compound & symmetry & method & remark & result \\
\hline
BeCdO$_2$ (beryllium cadmium oxide) & I$\bar{4}$2d & r²SCAN & - & cell volume (16 atoms) 167.1 Å³; volume per atom 10.45 Å³ \\
tetragonal RuHfSr2O6 & I4/m & GGA-PBEsol & - & cell volume (20 atoms) 254.7 Å³ \\
intermetallic Ce$_7$Ni$_3$ & P6$_3$mc & r2SCAN+D4 & - & cell volume (20 atoms) 486.4 Å³ \\
Zn$_2$Mg$_2$SeTe$_3$ & P$\bar{4}$m2 & MACE-MPA-0 (machine-learned potential) & - & cell volume 243.8 Å³; number of atoms in the cell 8 \\
intermetallic Nb$_3$CuAg & I4mm & GGA-PBEsol & doubtful: it relaxed to a cell whose proportions differ from the given one's by over 8% & cell volume 162.6 Å³; number of formula units Z 2; volume per atom 16.26 Å³ \\
HgBe2STe2 & P3m1 & GGA-PBE & - & cell volume (6 atoms) 143.8 Å³ \\
lithium niobate-type magnesium metagermanate & - & r2SCAN+U & - & cell volume (hexagonal axes, 30 atoms) 283.5 Å³ \\
Pb$_5$S$_2$Se$_2$Te & Amm2 & GGA-PBE & - & cell volume (40 atoms) 1222 Å³ \\
HfTiN & Cmmm & GGA-PBEsol & - & cell volume (Z = 4) 162.2 Å³; volume per atom 13.52 Å³ \\
SnSe$_3$ (tin selenide) & P4/mmm & LAK & - & cell volume (Z = 1) 104.3 Å³; volume per atom 26.08 Å³ \\
AlPbP (aluminum lead phosphide) & R3m & r²SCAN & - & cell volume (hexagonal axes) 463.6 Å³; number of formula units Z 6 \\
Na$_2$KRbSeS & Imm2 & GGA-PBEsol & - & cell volume 669.4 Å³; number of formula units Z 4 \\
SrHfV$_2$O$_8$ (strontium hafnium vanadium oxide) & C2/m & r²SCAN & - & cell volume (Z = 2) 367.7 Å³ \\
ZnY$_2$SiN$_4$ & Pm & GGA-PBEsol & - & cell volume 118.8 Å³; number of formula units Z 1 \\
Ti$_2$SeS$_2$ & C2/m & HSE06+D3 & - & cell volume (40 atoms) 682.8 Å³ \\
Mg$_4$PCl$_5$ & P$\bar{6}$2m & optB88-vdW & - & cell volume (Z = 1) 250.4 Å³ \\
intermetallic AgCo & P$\bar{6}$m2 & GGA-PBE & - & cell volume (2 atoms) 29.23 Å³ \\
Pb2HfNbO6 & P4/mmm & MACE-MPA-0 (machine-learned potential) & - & cell volume (Z = 1) 141.4 Å³ \\
Sr2MgPb3 & Cm & r²SCAN & - & cell volume 390.5 Å³; number of formula units Z 2 \\
ε-tantalum nitride & P$\bar{6}$2m & GGA-PBEsol & - & cell volume (6 atoms) 67.45 Å³; volume per atom 11.24 Å³ \\
Cu$_2$VO$_5$ (copper vanadium oxide) & Pnnm & HSE & - & cell volume (Z = 4) 428.2 Å³ \\
Nb2MoGe2 & P4/mbm & GGA-PBEsol & - & cell volume (10 atoms) 159.2 Å³ \\
Ga$_4$O$_5$ (gallium oxide) & C2/c & HSE & - & cell volume (Z = 4) 520.2 Å³; volume per atom 14.45 Å³ \\
intermetallic SrPtGa & P6$_3$/mmc & r²SCAN & - & cell volume 144.7 Å³; number of atoms in the cell 6 \\